At the r²SCAN level, Ca2(O2)F2 (C2/m) shows a r2SCAN-BTE κl ∥ a at 300 K of 9.76 W/(m·K), a b-axis κl at T = 300 K obtained by solving the BTE with the r²SCAN functional of 9.76 W/(m·K), a lattice thermal conductivity along [001] at 300 K obtained by solving the BTE with r2SCAN force constants of 8.72 W/(m·K), a phonon mean-free-path at a normalised accumulated thermal conductivity of 0.5 at 300 K (Peierls–Boltzmann equation, r²SCAN) of 13.0 nm, a Tr(κL)/3 of the isotopically pure material at 300 K (BTE, r2SCAN functional) of 9.57 W/(m·K) and a proportion of heat-carrying phonon scattering due to four-phonon interactions in an r2SCAN BTE calculation at 300 K of 9.7 %.
According to r²SCAN, Ag2InGaS4 (I-4) has a r2SCAN-BTE κl ∥ a at 300 K of 0.85 W/(m·K), a b-axis κl at T = 300 K obtained by solving the BTE with the r²SCAN functional of 0.85 W/(m·K), a lattice thermal conductivity along [001] at 300 K obtained by solving the BTE with r2SCAN force constants of 0.74 W/(m·K), a phonon mean-free-path at a normalised accumulated thermal conductivity of 0.5 at 300 K (Peierls–Boltzmann equation, r²SCAN) of 15.5 nm, a Tr(κL)/3 of the isotopically pure material at 300 K (BTE, r2SCAN functional) of 0.82 W/(m·K) and a proportion of heat-carrying phonon scattering due to four-phonon interactions in an r2SCAN BTE calculation at 300 K of 34.3 %.
At the r²SCAN level, ULa6O12 (R-3) shows a r2SCAN-BTE κl ∥ a at 300 K of 4.14 W/(m·K), a b-axis κl at T = 300 K obtained by solving the BTE with the r²SCAN functional of 4.14 W/(m·K), a lattice thermal conductivity along [001] at 300 K obtained by solving the BTE with r2SCAN force constants of 5.01 W/(m·K), a phonon mean-free-path at a normalised accumulated thermal conductivity of 0.5 at 300 K (Peierls–Boltzmann equation, r²SCAN) of 44.7 nm, a Tr(κL)/3 of the isotopically pure material at 300 K (BTE, r2SCAN functional) of 4.43 W/(m·K) and a proportion of heat-carrying phonon scattering due to four-phonon interactions in an r2SCAN BTE calculation at 300 K of 5.2 %.
At the r²SCAN level, Ca3WO6 (P21/c) shows a r2SCAN-BTE κl ∥ a at 300 K of 2.53 W/(m·K), a b-axis κl at T = 300 K obtained by solving the BTE with the r²SCAN functional of 2.62 W/(m·K), a lattice thermal conductivity along [001] at 300 K obtained by solving the BTE with r2SCAN force constants of 2.53 W/(m·K), a phonon mean-free-path at a normalised accumulated thermal conductivity of 0.5 at 300 K (Peierls–Boltzmann equation, r²SCAN) of 21.6 nm, a Tr(κL)/3 of the isotopically pure material at 300 K (BTE, r2SCAN functional) of 2.61 W/(m·K) and a proportion of heat-carrying phonon scattering due to four-phonon interactions in an r2SCAN BTE calculation at 300 K of 17.3 %.
At the r²SCAN level, LuHO (Pnma) shows a r2SCAN-BTE κl ∥ a at 300 K of 13.57 W/(m·K), a b-axis κl at T = 300 K obtained by solving the BTE with the r²SCAN functional of 12.87 W/(m·K), a lattice thermal conductivity along [001] at 300 K obtained by solving the BTE with r2SCAN force constants of 11.39 W/(m·K), a phonon mean-free-path at a normalised accumulated thermal conductivity of 0.5 at 300 K (Peierls–Boltzmann equation, r²SCAN) of 59.0 nm, a Tr(κL)/3 of the isotopically pure material at 300 K (BTE, r2SCAN functional) of 12.62 W/(m·K) and a proportion of heat-carrying phonon scattering due to four-phonon interactions in an r2SCAN BTE calculation at 300 K of 6.0 %.
According to r²SCAN, BaB2Se6 (Cmce) has a r2SCAN-BTE κl ∥ a at 300 K of 0.60 W/(m·K), a b-axis κl at T = 300 K obtained by solving the BTE with the r²SCAN functional of 0.69 W/(m·K), a lattice thermal conductivity along [001] at 300 K obtained by solving the BTE with r2SCAN force constants of 0.16 W/(m·K), a phonon mean-free-path at a normalised accumulated thermal conductivity of 0.5 at 300 K (Peierls–Boltzmann equation, r²SCAN) of 2.6 nm, a Tr(κL)/3 of the isotopically pure material at 300 K (BTE, r2SCAN functional) of 0.50 W/(m·K) and a proportion of heat-carrying phonon scattering due to four-phonon interactions in an r2SCAN BTE calculation at 300 K of 25.0 %.
At the r²SCAN level, zinc-blende ZnO shows a r2SCAN-BTE κl ∥ a at 300 K of 52.96 W/(m·K), a b-axis κl at T = 300 K obtained by solving the BTE with the r²SCAN functional of 52.96 W/(m·K), a lattice thermal conductivity along [001] at 300 K obtained by solving the BTE with r2SCAN force constants of 52.96 W/(m·K), a phonon mean-free-path at a normalised accumulated thermal conductivity of 0.5 at 300 K (Peierls–Boltzmann equation, r²SCAN) of 122.7 nm, a Tr(κL)/3 of the isotopically pure material at 300 K (BTE, r2SCAN functional) of 59.49 W/(m·K) and a proportion of heat-carrying phonon scattering due to four-phonon interactions in an r2SCAN BTE calculation at 300 K of 14.0 %. Experiment gives ZnO (P63mc) a thermal conductivity of 54 W/(m K) (single crystal, along c, 300 K). Experiment gives ZnO (wurtzite, P63mc) a thermal conductivity of 60 W/(m K) (in the basal plane).
At the r2SCAN+rVV10 level, SnZrTe4 (Cmc2_1) shows a r2SCAN-BTE κl ∥ a at 300 K of 5.95 W/(m·K), a b-axis κl at T = 300 K obtained by solving the BTE with the r²SCAN functional of 0.83 W/(m·K), a lattice thermal conductivity along [001] at 300 K obtained by solving the BTE with r2SCAN force constants of 2.00 W/(m·K), a phonon mean-free-path at a normalised accumulated thermal conductivity of 0.5 at 300 K (Peierls–Boltzmann equation, r²SCAN) of 45.8 nm, a proportion of heat-carrying phonon scattering due to four-phonon interactions in an r2SCAN BTE calculation at 300 K of 5.5 % and a maximum directional lattice thermal conductivity at 300 K from the Boltzmann transport equation with r2SCAN of 5.95 W/(m·K).
At the r²SCAN level, orthorhombic iron disilicide shows a r2SCAN-BTE κl ∥ a at 300 K of 26.59 W/(m·K), a b-axis κl at T = 300 K obtained by solving the BTE with the r²SCAN functional of 26.92 W/(m·K), a lattice thermal conductivity along [001] at 300 K obtained by solving the BTE with r2SCAN force constants of 27.23 W/(m·K), a phonon mean-free-path at a normalised accumulated thermal conductivity of 0.5 at 300 K (Peierls–Boltzmann equation, r²SCAN) of 53.9 nm, a Tr(κL)/3 of the isotopically pure material at 300 K (BTE, r2SCAN functional) of 27.83 W/(m·K) and a proportion of heat-carrying phonon scattering due to four-phonon interactions in an r2SCAN BTE calculation at 300 K of 3.0 %. Measurements on FeSi2 (Cmce) find a thermal conductivity of 11.7 W/(m K) (298 K) and a thermal conductivity of 12 W/(m K) (thermoelectric material).
According to r2SCAN+rVV10, Mo2SiSe2S4 (C2/m) has a r2SCAN-BTE κl ∥ a at 300 K of 2.28 W/(m·K), a b-axis κl at T = 300 K obtained by solving the BTE with the r²SCAN functional of 50.38 W/(m·K), a lattice thermal conductivity along [001] at 300 K obtained by solving the BTE with r2SCAN force constants of 42.68 W/(m·K), a phonon mean-free-path at a normalised accumulated thermal conductivity of 0.5 at 300 K (Peierls–Boltzmann equation, r²SCAN) of 101.5 nm, a Tr(κL)/3 of the isotopically pure material at 300 K (BTE, r2SCAN functional) of 34.36 W/(m·K) and a proportion of heat-carrying phonon scattering due to four-phonon interactions in an r2SCAN BTE calculation at 300 K of 2.0 %.
At the r²SCAN level, Sr2BaO3 (P-3m1) shows a r2SCAN-BTE κl ∥ a at 300 K of 4.23 W/(m·K), a b-axis κl at T = 300 K obtained by solving the BTE with the r²SCAN functional of 4.23 W/(m·K), a lattice thermal conductivity along [001] at 300 K obtained by solving the BTE with r2SCAN force constants of 4.14 W/(m·K), a phonon mean-free-path at a normalised accumulated thermal conductivity of 0.5 at 300 K (Peierls–Boltzmann equation, r²SCAN) of 18.7 nm, a Tr(κL)/3 of the isotopically pure material at 300 K (BTE, r2SCAN functional) of 4.21 W/(m·K) and a proportion of heat-carrying phonon scattering due to four-phonon interactions in an r2SCAN BTE calculation at 300 K of 10.7 %.
According to r²SCAN, RhFe3YAs12 (P2_1/m) has a r2SCAN-BTE κl ∥ a at 300 K of 1.74 W/(m·K), a b-axis κl at T = 300 K obtained by solving the BTE with the r²SCAN functional of 1.95 W/(m·K), a lattice thermal conductivity along [001] at 300 K obtained by solving the BTE with r2SCAN force constants of 1.87 W/(m·K), a phonon mean-free-path at a normalised accumulated thermal conductivity of 0.5 at 300 K (Peierls–Boltzmann equation, r²SCAN) of 4.9 nm, a Tr(κL)/3 of the isotopically pure material at 300 K (BTE, r2SCAN functional) of 1.87 W/(m·K) and a proportion of heat-carrying phonon scattering due to four-phonon interactions in an r2SCAN BTE calculation at 300 K of 10.9 %.